First-principles data

Crystal & Symmetry & Theory & Remark & Result \\
\hline
Mo2NbTi & #12 & DFT (LDA) & - & cell volume (Z = 2) 125.0 Å³ \\
RuMg2Si2 & #12 & DFT-r2SCAN & - & cell volume 163.8 Å³; number of formula units Z 2; volume per atom 16.38 Å³ \\
HfEuO3 & #74 & r2SCAN+rVV10 & - & cell volume (Z = 4) 268.6 Å³ \\
Ca3TiCBi2 & #187 & DFT-r2SCAN & - & cell volume (7 atoms) 181.9 Å³; volume per atom 25.98 Å³ \\
CdMgBa4 & #123 & HISS & - & cell volume 298.6 Å³; number of formula units Z 1 \\
Nd7ThB48 & I4/mmm & DFT-r2SCAN & - & cell volume (Z = 2) 1123 Å³ \\
PbWO4 & I41/amd & DFT-r2SCAN & - & cell volume 417.9 Å³; number of atoms in the cell 24; volume per atom 17.41 Å³ \\
LuSb2O4Cl & P4/mmm & DFT-r2SCAN & - & cell volume (8 atoms) 122.5 Å³ \\
ScOI & #12 & r2SCAN+rVV10 & - & cell volume (24 atoms) 534.7 Å³ \\
Sn2NaCs & #142 & DFT-r2SCAN & - & cell volume 2988 Å³; number of formula units Z 16; volume per atom 46.69 Å³ \\
MgMn2NbO6 & P1 & CHGNet 0.3.0 (machine-learned potential) & - & cell volume (10 atoms) 114.9 Å³ \\
Ni2Co4Ru & #107 & PET-OMat-S (machine-learned potential) & - & cell volume 157.8 Å³; number of atoms in the cell 14 \\
PdMo4Nb5 & #123 & DFT-r2SCAN & - & cell volume 167.2 Å³; number of atoms in the cell 10 \\
Zn3Pd8 & #12 & DFT-r2SCAN & - & cell volume 320.7 Å³; number of formula units Z 2; volume per atom 14.58 Å³ \\
Hg2SSe & #115 & DFT-r2SCAN & doubtful & cell volume 111.6 Å³; number of atoms in the cell 4; volume per atom 27.89 Å³ \\
CaIn2S4 & Fd-3m & DFT-r2SCAN & - & cell volume 1390 Å³; number of formula units Z 8; volume per atom 24.82 Å³ \\